Calculated properties

MoSe2 (0001) [P63/mmc]/CsCl (110) [Pm-3m] junction / r²SCAN+rVV10 / work of separation (WoS): 0.272 J/m² / closest atomic contact across the interface: 3.70 Å / potential step due to the interface dipole: 0.472 eV
Ti3Al (10-10) [P63/mmc]/NdTe (100) [Fm-3m] junction / r²SCAN+rVV10 / work of separation (WoS): 2.29 J/m² / closest atomic contact across the interface: 2.75 Å / contact potential V_c: 0.61 eV
MoS2 (0001) [R3m]/SnTe (100) [Fm-3m] junction / r²SCAN+rVV10 / work of separation (WoS): 0.376 J/m² / closest atomic contact across the interface: 3.50 Å / potential step due to the interface dipole: 0.363 eV
Cmcm CaTi2O4(001) on Pmc21 InGaN2(010) [wurtzite (10-10)] / r²SCAN+rVV10 (remark: this method failed a lab check: work of separation) / work of separation (WoS): 2.03 J/m²
Ag (100) [Fm-3m]/Ca4Al6O13 (100) [I-43m] junction / r²SCAN+rVV10 (remark: this method failed a lab check: work of separation) / work of separation (WoS): 0.592 J/m²
Y (0001)–rock salt-type LiF (001) interface / r²SCAN+rVV10 (remark: this method failed a lab check: a work of adhesion's change between two substrates) / interfacial cleavage energy: 0.310 J/m² / effective work of adhesion min(W_sep, 2γ_metal): 0.307 J/m² / wetting angle: 138 degrees
Sr2Si (100) [Pnma]/YN (100) [Fm-3m] junction / r²SCAN+rVV10 / work of separation (WoS): 0.64 J/m² / closest atomic contact across the interface: 2.65 Å / potential step due to the interface dipole: -0.22 eV
PrOCl (001) [P4/nmm]/SrTiO3 (100) [Pm-3m] junction / r²SCAN+rVV10 / work of separation (WoS): 0.592 J/m² / closest atomic contact across the interface: 2.68 Å / potential step due to the interface dipole: -0.944 eV
CuAlTe2 (110) [I-42d]/CdSnP2 (110) [I-42d] junction, coincidence cell 3 / r²SCAN+rVV10 / interfacial separation energy per unit area: 0.69 J/m² / minimum atom–atom separation across the interface: 2.27 Å / interface dipole barrier: -0.13 eV
CoGa (110) [Pm-3m]/TiC (100) [Fm-3m] junction / r²SCAN+rVV10 / work of separation (WoS): 2.28 J/m² / closest atomic contact across the interface: 1.98 Å / contact potential V_c: 0.351 eV
HoS (100) [Fm-3m]/Sr2TiO4 (001) [I4/mmm] junction / r²SCAN+rVV10 (remark: this method failed a lab check: work of separation) / work of separation (WoS): 1.95 J/m²
Pm-3m TiRu(100) on P42/nmc ZrO2(001), fit 4 / r²SCAN+rVV10 (remark: this method failed a lab check: work of separation) / work of separation (WoS): 2.42 J/m²
SrCl2 (110) [Fm-3m]/CaO (100) [Fm-3m] junction / r²SCAN+rVV10 / work of separation (WoS): 0.598 J/m² / closest atomic contact across the interface: 2.58 Å / potential step due to the interface dipole: 0.628 eV
MoSi2 (001) [I4/mmm]/BaTe (100) [Fm-3m] junction / r²SCAN+rVV10 (remark: this method failed a lab check: work of separation) / work of separation (WoS): 0.85 J/m²
Fd-3m MgAl2O4(111) on Pnnm OsSb2(010) / r²SCAN+rVV10 / work of separation (WoS): 1.46 J/m² / closest atomic contact across the interface: 2.18 Å / potential step due to the interface dipole: -3.14 eV
BaNbO3 (110) [Pm-3m]/Bi (0001) [R-3m] junction / r²SCAN+rVV10 / work of separation (WoS): 0.487 J/m² / closest atomic contact across the interface: 2.72 Å / contact potential V_c: -0.754 eV